First-principles data

Formula	Space group	Theory	Spectral position of the reflectivity minimum [nm]	R_min at the reflectivity dip [%]
La3P2	P-3m1	r2SCAN+rVV10	640	19
IrMg3Si3	C2/m	r2SCAN	560	48
Hf3RhCu2Al3	P-62m	r2SCAN	480	42
Ir2RhMg8	Immm	r2SCAN	410	47
Zn17Gd2	R-3m	r2SCAN	630	59
Tl2Pd3Se2	R-3m	r2SCAN	560	36
ScRuRhGe	F-43m	r2SCAN	440	41
Zn4AgBa2Ge3	P-4m2	r2SCAN	740	48